{"formula": "Ta2NbN3", "sg": "P-62m", "xc": "r2SCAN", "basal-plane resistivity due to electron-phonon scattering at 300 K [μΩ-cm]": 12.53, "ρph(300 K) along c [μΩ-cm]": 13.29, "electron-phonon coupling strength λ": 0.126, "electronic mean free path at T = 300 K [nm]": 30.67}
{"formula": "rock-salt HfC", "case": "+2% (001) biaxial strain, out-of-plane dimension fixed", "lab value": "unstrained HfC (rock salt, Fm-3m): resistivity 45 μΩ cm", "xc": "r2SCAN", "basal-plane resistivity due to electron-phonon scattering at 300 K [μΩ-cm]": 16.66, "ρph(300 K) along c [μΩ-cm]": 14.95, "electron-phonon coupling strength λ": 0.217, "electronic mean free path at T = 300 K [nm]": 20.18}
{"formula": "WTaCSi", "sg": "P3m1, no. 156", "xc": "PBEsol", "remark": "doubtful", "basal-plane resistivity due to electron-phonon scattering at 300 K [μΩ-cm]": 74.74, "ρph(300 K) along c [μΩ-cm]": 63.00, "electron-phonon coupling strength λ": 0.962, "electronic mean free path at T = 300 K [nm]": 1.906}
{"formula": "WIr2Cu", "sg": "P4/mmm", "case": "on the lattice of WIr2Al", "xc": "PBEsol", "basal-plane resistivity due to electron-phonon scattering at 300 K [μΩ-cm]": 12.90, "ρph(300 K) along c [μΩ-cm]": 18.86, "electron-phonon coupling strength λ": 0.597, "electronic mean free path at T = 300 K [nm]": 4.790}
{"formula": "VWCN", "sg": "P3m1, no. 156", "xc": "PBEsol", "remark": "doubtful", "basal-plane resistivity due to electron-phonon scattering at 300 K [μΩ-cm]": 22.93, "ρph(300 K) along c [μΩ-cm]": 22.49, "electron-phonon coupling strength λ": 0.120, "electronic mean free path at T = 300 K [nm]": 15.63}
{"formula": "TaN", "sg": "P-62m, no. 189", "lab value": "resistivity 128 μΩ cm (ε)", "xc": "r2SCAN", "basal-plane resistivity due to electron-phonon scattering at 300 K [μΩ-cm]": 11.14, "ρph(300 K) along c [μΩ-cm]": 11.57, "electron-phonon coupling strength λ": 0.115, "electronic mean free path at T = 300 K [nm]": 33.63}
{"formula": "TiS", "sg": "P4/nmm, no. 129", "xc": "PBEsol", "basal-plane resistivity due to electron-phonon scattering at 300 K [μΩ-cm]": 29.67, "ρph(300 K) along c [μΩ-cm]": 220.6, "electronic mean free path at T = 300 K [nm]": 2.339}
{"formula": "TaNbC", "sg": "P3m1, no. 156", "case": "with the lattice vectors of TaNbN", "xc": "r2SCAN", "basal-plane resistivity due to electron-phonon scattering at 300 K [μΩ-cm]": 17.54, "ρph(300 K) along c [μΩ-cm]": 14.29, "electron-phonon coupling strength λ": 0.191, "electronic mean free path at T = 300 K [nm]": 16.29}
{"formula": "ε-Ti2N", "sg": "P4_2/mnm, no. 136", "case": "+2.4% isotropic strain within the (001) plane", "xc": "PBEsol", "basal-plane resistivity due to electron-phonon scattering at 300 K [μΩ-cm]": 41.76, "ρph(300 K) along c [μΩ-cm]": 14.76, "electron-phonon coupling strength λ": 0.357, "electronic mean free path at T = 300 K [nm]": 5.372}
{"formula": "rock-salt TiC", "case": "uniaxial strain ∥ [111]: -1%", "lab value": "unstrained TiC (Fm-3m): resistivity 60 μΩ cm (298 K), resistivity 70 μΩ cm (ceramic, 293 K)", "xc": "PBEsol", "basal-plane resistivity due to electron-phonon scattering at 300 K [μΩ-cm]": 12.30, "ρph(300 K) along c [μΩ-cm]": 11.28, "electron-phonon coupling strength λ": 0.188, "electronic mean free path at T = 300 K [nm]": 22.83}
{"formula": "H-phase Ti2AlN", "case": "at a pressure of 5 GPa", "lab value": "Ti2AlN (MAX phase, P63/mmc) at ambient pressure: resistivity 35.002 μΩ cm (polycrystal, conductivity of a pellet); Ti2AlN (P63/mmc) at ambient pressure: resistivity 25 μΩ cm (ceramic)", "xc": "PBEsol", "basal-plane resistivity due to electron-phonon scattering at 300 K [μΩ-cm]": 14.79, "ρph(300 K) along c [μΩ-cm]": 20.65, "electron-phonon coupling strength λ": 0.257, "electronic mean free path at T = 300 K [nm]": 9.453}
{"formula": "D022 NbAl3", "xc": "PBEsol", "remark": "doubtful", "basal-plane resistivity due to electron-phonon scattering at 300 K [μΩ-cm]": 22.30, "ρph(300 K) along c [μΩ-cm]": 19.33, "electron-phonon coupling strength λ": 0.066, "electronic mean free path at T = 300 K [nm]": 43.73}